Zr10Bi3Sb3 (P-62m) / r2SCAN meta-GGA / E_f -0.58 eV atom⁻¹
Zr2Ti3Al (R-3m) / SevenNet-0 (machine-learned potential) / second-order elastic constant C44 19.21 GPa / Poisson's ratio (Hill) 0.430 / longitudinal wave velocity of the polycrystalline aggregate 4.779 km/s / polycrystalline shear wave velocity 1.673 km/s / Debye temperature from elastic constants 211.8 K
Cd2SiGePAs3 (#1) / PBE0 / calculated bandgap energy 1.85 eV
monoclinic ZnWO4(111) deposited on M'-GdTaO4(11-1) / r2SCAN+rVV10 with HSE06 band edges (remark: 4f levels left out) / valence-band offset (ZnWO4 minus GdTaO4) -0.292 eV / conduction-band offset (ZnWO4 minus GdTaO4) -1.55 eV
AlZnY2 (#38) / PET-OMAD-S (machine-learned potential) / softest optical mode frequency at q = 0 (negative if unstable) 106.1 1/cm
C15H11BF2N2 (C2/c) / r2SCAN+rVV10 / calculated minimum direct band gap 1.85 eV
C6H11NO4 (#5) / r2SCAN+rVV10 shifted to the HSE06 gap / long-wavelength index of refraction 1.58 / electronic dielectric constant 2.50 / n at 589 nm 1.59 / long-wavelength Δn 0.059 / birefringence at 589 nm 0.063 / ν_d 66
Rh4Fe3Sc (#229) / r2SCAN meta-GGA / bulk elastic modulus 193 GPa
Pt3Zn2O8 (#12) / r2SCAN + SOC / number density of carriers of each sign without doping at 900 K 3.6e+16 cm^-3
NaBi3S5 (P-1) / a fit to the RPA's screening (on r2SCAN's bands) / range-separation parameter μ 1.17 Å⁻¹
tetragonal Pb2ZrTiO6(110) [perovskite (100)] deposited on cubic MgAl2O4(100) / r2SCAN+rVV10 with HSE06 band edges / valence-band offset (Pb2ZrTiO6 minus MgAl2O4) 0.81 eV
α-Al2O3 (#167), Ti(Al)-La(Al) / HSE06 hybrid DFT / total magnetization for charge state q = +2 1 μB / total magnetization for charge state q = +1 0 μB / total magnetization for charge state q = 0 1 μB / total magnetization for charge state q = -1 2 μB / total magnetization for charge state q = -2 3 μB
BeCdSe2 (#8), temp. 600 K / r2SCAN meta-GGA / 50% thermal conductivity accumulation frequency at 100 nm grain size 47 1/cm / 90% thermal conductivity accumulation frequency at 100 nm grain size 132 1/cm
β-Tl2TeO3, Va(O) center, 4e site (0.41, 0.7, 0.3) / DD-RSH-CAM (remark: further charges may be stable) / (0/2+) thermodynamic transition level above the valence band edge 2.00 eV / (0/2+) thermodynamic transition level below the conduction band edge 1.54 eV
Ge7Si2C (R3m) / HSE06 hybrid DFT / calculated bandgap energy 0.00 eV
Sr2SBr2 (#166) / r2SCAN+D3(BJ) / atomic volume 32.5 A^3/atom